According to GW (G0W0 from HSE06), NiFe5O8 (space group No. 12) has a separation of the spin-resolved valence band edges E_v↑ and E_v↓ of 1.96 eV, an absolute energy difference between the majority- and minority-spin CBMs of 0.90 eV, a Z factor at the valence band edge of 0.64 and a quasiparticle renormalization factor Z at the CBM of 0.70. According to HSE06 hybrid DFT, Fr2TlAsCl6 (space group No. 225) has a theoretical VBM–CBM gap of 1.91 eV. At the r2SCAN meta-GGA level, Nb3CrAl2B2 (space group No. 156) shows a lattice parameter along the a axis of 3.125 Å, a lattice constant c of 13.56 Å, a D_calc of 5.884 g/cm3 and a mean nearest-neighbor separation of 2.316 Å. At the r2SCAN meta-GGA level, V2RuGa (space group No. 71) shows an unscreened intraband plasma energy of 3.62 eV, a minimum unscreened plasma energy over polarizations of 2.24 eV, a lowest plasmon energy ħω_pl of 19.89 eV, a solar-weighted absorptance of an optically thick sample of 41 %, a light transmittance τ_v of a 10 nm layer of 15 % and a hyperbolic bandwidth of 0.00 eV. At the HSE06 hybrid DFT level, SrCaNF (space group R3m) shows a theoretical VBM–CBM gap of 2.73 eV. At the r2SCAN meta-GGA level, Zr3Co7Ni2 (space group No. 166) shows a principal EFG component V_zz at the Ni site of -0.95 ×10²¹ V/m², an EFG asymmetry parameter η at the Ni site of 0.00, a Ni quadrupolar coupling magnitude of 3.74 MHz and a highest Ni NQR frequency of 1.87 MHz. At the r2SCAN meta-GGA level, TiCu2P (space group I41/amd) shows a percent change in lattice parameter a per 1% change in volume of 0.33 and a linear strain along c (%) per 1% increase in volume of 0.34. At the r2SCAN meta-GGA level, Sr2CuO2Se (space group No. 123) shows a band gap pressure coefficient of 76.3 meV/GPa, a theoretical dE_g/d ln V of -5.86 eV, a theoretical slope of the minimum direct gap vs. ln(V/V_0) of -5.86 eV, a volume dependence of the magnetic moment, ∂ln m/∂ln V of 0.10 and a bulk modulus −V(∂P/∂V) of 76.8 GPa.